We ran MEAM (force field) on MnFe2Ni [R-3m] and found that its unit cell volume (hexagonal axes) is 141.3 Å³ and its number of formula units Z is 3.
When Ca2LiMn2NaO24P6V4 [P1, no. 1] is calculated with r2SCAN+U, the unit cell volume is 457.6 Å³, the number of atoms in the cell is 40 and the volume per atom is 11.44 Å³.
We ran r²SCAN on Al4InN5 [R-3m, no. 166] and found that its unit cell volume (hexagonal axes) is 272.8 Å³, its number of formula units Z is 3 and its volume per atom is 9.094 Å³.
When low quartz (O2Si) is calculated with r²SCAN, the unit cell volume is 113.6 Å³, the number of formula units Z is 3 and the volume per atom is 12.62 Å³.